Ba2SrAu3O6 (space group #12) by GGA-PBEsol -> ΔH_f -1.41 eV per atom
Ca3(SeO3)2I2 (space group C2/c) by r²SCAN -> ΔH_f -2.01 eV per atom
TaWSi (space group Ima2) by r2SCAN+rVV10 (remark: doubtful: it includes the strain energy of another functional's geometry) -> ΔH_f -0.37 eV per atom
PuMg2H7 (space group P41212) by r²SCAN -> ΔH_f -0.38 eV per atom
PrCu2Sn2 (space group P4/nmm) by MACE-MPA-0 (machine-learned potential) -> ΔH_f -0.43 eV per atom
Ca2RhC2 (space group #164) by r²SCAN -> ΔH_f -0.36 eV per atom
Ti5CrIr4 (space group #123) by r²SCAN -> ΔH_f -0.74 eV per atom
Fe3Ag2Au3 (space group #123) by r²SCAN -> ΔH_f -0.01 eV per atom
MgSc2Zr (space group #123) by GGA-PBEsol -> ΔH_f -0.05 eV per atom
K5Na24Cu (space group #121) by r²SCAN -> ΔH_f 0.04 eV per atom
Ta2CrMn2Co (space group #12) by PET-OMat-S (machine-learned potential) -> ΔH_f -0.23 eV per atom
Ba8PdPtAu2 (space group #10) by r²SCAN -> ΔH_f -0.58 eV per atom
LiGaSb2 (space group #29) by r2SCAN+rVV10 -> ΔH_f -0.21 eV per atom
lithium aluminum diselenide (space group #164) by RPA@r2SCAN -> ΔH_f -1.25 eV per atom
HgIn4Sb4Te (space group #160) by r²SCAN -> ΔH_f -0.24 eV per atom
alpha-lithium aluminium oxide (space group #166) by PBE0 -> ΔH_f -2.85 eV per atom [observed: LiAlO2 (γ, P41212): formation enthalpy -1188.7 kJ/mol, or -3.0799 eV/atom (298.15 K, solution calorimetry)]
Er3Os4Ge13 (space group #223) by r²SCAN -> ΔH_f -0.33 eV per atom
Ti2PdPt9 (space group #123) by r²SCAN -> ΔH_f -0.67 eV per atom
layered double perovskite BaLaCo2O6 by r²SCAN -> ΔH_f -2.22 eV per atom
CaMg3Au4 (space group P4/mmm) by DFT-LDA (remark: doubtful: it includes the strain energy of another functional's geometry) -> ΔH_f -0.64 eV per atom
La5Ge2Si (space group #140) by r²SCAN -> ΔH_f -0.75 eV per atom
MgAlSnN3 (space group #9) by HSE -> ΔH_f -0.73 eV per atom
CdSnCl6 (space group #149) by PBEsol+D3 -> ΔH_f -1.14 eV per atom
Cu3As0.75Sb0.25Se4 (space group #121), random alloy by r²SCAN -> ΔH_f -0.20 eV per atom
La8Co3Ir (space group #8) by r²SCAN -> ΔH_f -0.07 eV per atom
In3AlP3Sb (space group Pm) by r²SCAN -> ΔH_f -0.34 eV per atom
Si2ZrGeO8 (space group I-42m) by r²SCAN -> ΔH_f -2.53 eV per atom
BSi2Bi (space group I-42d) by GGA-PBEsol -> ΔH_f 0.27 eV per atom
Cu2ZrO4 (space group P-1) by r²SCAN -> ΔH_f -1.96 eV per atom
2H-silver aluminium oxide by r²SCAN -> ΔH_f -2.19 eV per atom
Ag2GaAl (space group C2/c) by r²SCAN -> ΔH_f -0.01 eV per atom
zavaritskite (bismuthyl fluoride) by r2SCAN+rVV10 -> ΔH_f -2.01 eV per atom